DFT results

compound	space group	system	theory	remark	result
tetragonal Y2Ni2B2CN	P4mm, tetragonal	-	DFT (r2SCAN)	-	minimum B–N interatomic distance 1.45 Å; minimum B–C interatomic distance 1.50 Å; minimum Ni–B interatomic distance 2.10 Å; minimum Y–N interatomic distance 2.38 Å; minimum Y–C interatomic distance 2.40 Å
rhombohedral yttrium(III) formate	R3m, rhombohedral	-	DFT (r2SCAN)	-	E_hull 129 meV atom⁻¹; crystal binding energy relative to isolated atoms 5.47 eV/atom; calculated density 3.03 g/cc
orthorhombic lead(IV) sulfide	Pnnm, orthorhombic	-	r2SCAN50	-	calculated VBM–CBM gap 3.31 eV
tetragonal Nb2Ta2GeSi	P4mm, tetragonal	-	DFT (LDA)	-	volume 16.3 Å³/atom
glassy Ge35As17Se48	-	-	r2SCAN+rVV10	a learned potential made the glass	mass density (ρ) 4.57 g/cc
cubic Mn2CoAl	F-43m, cubic	W-for-Co substitution (WCo), 25% W	DFT (r2SCAN)	doubtful	M_tot per cell 29 Bohr magnetons; largest local spin magnetic moment μ_spin 3.704 Bohr magnetons
monoclinic LaAgSb2O5	P21, monoclinic	-	r2SCAN+rVV10	-	net magnetic moment μ 0.00 μ_B/atom
Ca(Lu0.25Al0.75)2O4	Pnma, orthorhombic	configurationally random alloy	DFT (r2SCAN)	-	energy of mixing 60.3 meV atom⁻¹; ΔH_mix/[x(1 − x)] 1.125 eV per shared site; calculated density 5.33 g/cc; (V − V_Vegard)/V_Vegard 0.7 %
RuPtGaAl	Pmmm	-	DFT (r2SCAN)	-	ε2 at 0.5 eV excluding the intraband (Drude) term 15; ε2 at 0.75 eV excluding the intraband (Drude) term 15; ε2 at 1 eV excluding the intraband (Drude) term 20; ε2 at 1.25 eV excluding the intraband (Drude) term 21; ε2 at 1.5 eV excluding the intraband (Drude) term 15; ε2 at 2 eV excluding the intraband (Drude) term 18
monoclinic Cu3SnP7	P21/m, monoclinic	-	hybrid DFT (HSE06)	-	calculated direct gap Eg^dir 1.23 eV; calculated band gap including spin-orbit coupling 1.14 eV; calculated Eg^dir (with SOC) 1.23 eV
2H delafossite copper gallium oxide	-	neutral Cu monovacancy (VCu), Cu-rich	DFT (r2SCAN)	-	unrelaxed defect formation energy 1.41 eV; ΔM_tot 1 Bohr magnetons
tetragonal In2WO6	P42/mnm, tetragonal	n-type conduction	HSE06+SOC	-	peak relaxation-time-normalized power factor at 300 K 3.7 ×10¹⁰ W/(m K² s); peak relaxation-time-normalized power factor at 600 K 10 ×10¹⁰ W/(m K² s); peak relaxation-time-normalized power factor at 900 K 18 ×10¹⁰ W/(m K² s)
rhombohedral Rb2TlInF6	R-3, rhombohedral	-	DFT (r2SCAN)	-	number of electrons in occupied 4p states per Rb atom 6.0; Rb 4p-band center vs. VBM (occupied states) -8.63 eV; number of electrons in occupied 6s states per Tl atom 1.8; Tl 6s-band center vs. VBM (occupied states) -1.95 eV; number of electrons in occupied 6p states per Tl atom 0.4; Tl 6p-band center vs. VBM (occupied states) -3.14 eV
tetragonal ScMg3Pd12	P4/mmm, tetragonal	-	DFT (r2SCAN)	-	ε2 at 3 eV excluding the intraband (Drude) term 11; ε2 at 5 eV excluding the intraband (Drude) term 5.2
InSiTe	R-3m	Te vacancy, in the growth that favours it most	r2SCAN+rVV10 with HSE06 band edges	-	defect formation energy of the +1 charge state for EF at the valence band edge 1.16 eV; defect formation energy of the 0 charge state for EF at the valence band edge 0.63 eV; defect formation energy of the -1 charge state for EF at the valence band edge 1.44 eV; defect formation energy of the -2 charge state for EF at the valence band edge 2.53 eV
rhombohedral Zn2InCr3S8	R-3m, rhombohedral	-	DFT (r2SCAN)	-	specific heat capacity at constant volume cV (T = 298 K) 0.472 J/g·K